When a P-site vacancy adjacent to a Cd-for-Ga substitution (V_P–Cd_Ga) in zincblende GaP is calculated with DFT (r2SCAN), the metastable transition level above valence band (+2/+1) is 0.16 eV and the metastable transition level above valence band (+1/0) is -0.20 eV. When MgZrIrIn (space group F-43m, No. 216) is calculated with DFT (r2SCAN), the highest polar longitudinal frequency is 300 cm-1. When Sn3Te2S (space group Immm) is calculated with r2SCAN+rVV10, the elastic constant (C11) is 93.2 GPa, the elastic constant (C12) is 7.3 GPa, the elastic constant (C13) is 54.6 GPa, the elastic constant (C22) is 132 GPa, the elastic constant (C23) is 4.4 GPa and the elastic constant (C33) is 91.1 GPa. When Ni2GaGe (space group P21, No. 4) is calculated with DFT (r2SCAN), the absorption of a small sphere in water (400 to 700 nm) is 15 μm²/μm³ and the absorption of a small sphere in water (700 to 1350 nm) is 3.5 μm²/μm³. When BaBiO3 (space group P-1, No. 2) is calculated with DFT (r2SCAN), the shear modulus is 39 GPa and the Young's modulus is 102 GPa. We ran DFT (r2SCAN) on the (1 0 0) surface of CaRhSb2 (space group P4/nmm, No. 129) (6.5 Å film) and found that its work function is 4.18 eV. We ran DFT (r2SCAN) on LaGa2Al (space group C2/m) and found that its interband ε2 (3 eV) is 20 and its interband ε2 (5 eV) is 8.9. We ran DFT (r2SCAN) on ScHfGa4 (space group Immm) and found that its electrons per atom (filled shells, Sc 3d) is 2.0, its band centre from the Fermi level (filled shells, Sc 3d) is -2.25 eV, its electrons per atom (filled shells, Hf 5d) is 3.2, its band centre from the Fermi level (filled shells, Hf 5d) is -2.73 eV, its electrons per atom (filled shells, Ga 4s) is 0.9 and its band centre from the Fermi level (filled shells, Ga 4s) is -7.98 eV. We ran DFT (r2SCAN) on ordered AgAlTe1.5S0.5 (space group C2, No. 5) and found that its refractive indices for light polarised (at θ = 88° from z and φ = 180° from x) is 2.622, its refractive indices for light polarised (at θ = 2° from z and φ = 0° from x) is 2.685 and its refractive indices for light polarised (along b) is 2.687. We ran DFT (r2SCAN) on Pd5InAl2 (space group I4/mmm) and found that its unscreened plasma energy of free electrons is 6.12 eV, its least unscreened plasma energy over polarisations is 5.75 eV, its lowest plasmon is 14.89 eV, its plasmonic quality −ε1/ε2 at 633 nm is 0.70, its sunlight absorbed by an opaque piece is 34 % and its daylight through a 10 nm film is 35 %. We ran r2SCAN+rVV10 shifted to the HSE06 gap on BaGeAs2 (space group I-42d, No. 122) and found that its computed onset above band gap is 0.85 eV, its onset of direct absorption at 10 per μm is 2.03 eV, its direct absorption at 589 nm is 12 per μm and its efficiency of an ideal solar cell 0.5 μm thick by direct absorption is 8.2 %. When orthorhombic SrZrO3 (space group Pnma, No. 62) is calculated with DFT (r2SCAN), the elastic constant (C44) is 87.8 GPa, the elastic constant (C55) is 93.2 GPa and the elastic constant (C66) is 94.0 GPa. When Y2Pt3AgGe4 (space group P-4m2) is calculated with DFT (r2SCAN), the wavelength (dip in reflectance) is 510 nm and the reflectance (dip in reflectance) is 40 %. We ran DFT (r2SCAN) on Mg5Rh2 (space group R-3m) and found that its permittivity at 633 nm (ε1) is -6.4 and its permittivity at 633 nm (ε2) is 15. We ran DFT (r2SCAN) on CaGdO2 (space group R-3m, No. 166) and found that its resistivity times mean free path along worst axis is 39.1 ×10⁻¹⁶ Ω m². We ran DFT (r2SCAN) on ordered LaPd2As0.5P1.5 (space group P-4m2, No. 115) and found that its unscreened plasma energy of free electrons is 3.93 eV, its least unscreened plasma energy over polarisations is 2.80 eV, its lowest plasmon is 15.36 eV, its sunlight absorbed by an opaque piece is 46 %, its daylight through a 10 nm film is 34 % and its width of hyperbolic range is 0.00 eV.